DFT results

formula & space group & functional & result \\
\hline
Pt2Pd3 & I4/mmm & PBEsol & volume of the conventional unit cell (Z = 2) 147.0 Å³ \\
NaLiTiTeO6 & R3 & MACE-MPA-0 (machine-learned potential) & cell volume V (hexagonal axes) 381.8 Å³; number of atoms in the cell 30; volume per atom 12.73 Å³ \\